Simulation summary

compound & space group & functional & remark & result & experiment \\
\hline
diamond cubic Si & Fd-3m & PET-MAD, harmonic, on a structure that the potential relaxed and DFT didn't & the same as without the splitting, since it has no polar mode & highest Γ-point phonon frequency including LO-TO splitting 510 cm-1 & zone-centre LO phonon 520 cm⁻¹ (single crystal, wafer substrate, Raman) \\
Mg2Si & Fm-3m & r2SCAN & - & highest Γ-point phonon frequency including LO-TO splitting 354 cm-1; LO phonon frequency at Γ 354 cm-1 & zone-centre LO phonon 350 cm⁻¹ (300 K, free-carrier Drude term subtracted, dispersive Fourier reflection spectroscopy) \\
zinc monoselenide & - & PBE+D3 & - & highest Γ-point phonon frequency including LO-TO splitting 247 cm-1; LO phonon frequency at Γ 247 cm-1 & zone-centre LO phonon 252 cm⁻¹ \\
disilver tungstate & Pnn2, No. 34 & r2SCANh & - & highest Γ-point phonon frequency including LO-TO splitting 921 cm-1 & - \\